Computed values

## HoNiSb in No. 216
vdW-DF3-opt2 results
volume of the conventional unit cell: 247.6 Å³
number of formula units Z: 4

## Mg$_{3}$Ir$_{2}$RhGa$_{3}$ in No. 189
HSE results
volume of the conventional unit cell (9 atoms): 139.1 Å³

## Nb5Ag in Cmmm
r2SCAN+D3(BJ) results
volume of the conventional unit cell (12 atoms): 210.2 Å³
volume per atom: 17.52 Å³

## Au2TeBr6 in R-3
r2SCAN+rVV10 results
volume of the conventional unit cell (hexagonal axes): 780.8 Å³
number of formula units Z: 3